Simulation summary

In5Bi2Te (Cm) | r2SCAN+rVV10 | permittivity at 633 nm (ε1) -16 | permittivity at 633 nm (ε2) 32
Ra2Pd2Au (Cmmm) | r²SCAN | energy of formation -0.56 eV per atom
Cs₂SiCl₅Br (I4mm, no. 107), in the unit cell of Cs₂GeCl₅Br | PBE0 | theoretical smallest direct gap 4.880 eV
C₁₈H₁₀Cd₂N₄O₁₂ (C2/m, no. 12) | r2SCAN + SOC | valence spin splitting 0.00 meV | valence spin splitting coefficient α 0.00 eV Å | conduction spin splitting 0.00 meV | conduction spin splitting coefficient α 0.00 eV Å
TaCuZnGa (Pmmm, no. 47) | r²SCAN | elastic constant (C11) 251 GPa | elastic constant (C12) 130 GPa | elastic constant (C13) 112 GPa | elastic constant (C22) 252 GPa | elastic constant (C23) 112 GPa | elastic constant (C33) 230 GPa
GaF₃ (011̄2) on TcP₃ (100) | r2SCAN+rVV10 | work of separation 0.993 J/m² | shortest distance across 2.20 Å | interface dipole 2.52 eV
HgGa₄P₄Se (R3m, no. 160), oxygen replacing phosphorus (OP), on the 3a site, fractional coordinates 0, 0, 0.05 | HSE | transition level above valence band (+1/-1) 0.87 eV | transition level below conduction band (+1/-1) 0.77 eV
Zn4TeSe2S (I-42m), holes | HSE06 + SOC | Seebeck coefficient at 300 K (doping 1e+18 per cm³) 453 μV/K | Seebeck coefficient at 300 K (doping 1e+19 per cm³) 269 μV/K | Seebeck coefficient at 300 K (doping 1e+20 per cm³) 133 μV/K | Seebeck coefficient at 300 K (doping 1e+21 per cm³) 45 μV/K